compound & space group & case & method & heat of solution of Cu [eV] & heat of solution of Cu at saturation [eV] & change of volume by one atom of Cu [Å³] & excess of the heat at saturation over that from the element [eV] \\
\hline
C1 Hf1 Nb1 & Pmn2₁, No. 31 & isolated Cu impurity & r2SCAN & 2.74 & 2.83 & -4.3 & 0.09 \\
N3 Ti2 Zr1 & Immm, No. 71 & isolated Cu impurity & r2SCAN & 1.23 & 1.23 & 1.2 & 0.00 \\
ordered W₀.₅Mo₀.₅ & Fd-3m, No. 227 & isolated Cu impurity & r2SCAN & 1.32 & 1.32 & -2.9 & 0.00 \\
ordered Zr₀.₅Ti₀.₅B₂ & P6/mmm, No. 191 & isolated Cu impurity & r2SCAN & 1.37 & 1.37 & -2.9 & 0.00 \\
HfRhSi & Pnma & dilute Cu solute & r2SCAN & -0.20 & 0.00 & -1.5 & 0.20 \\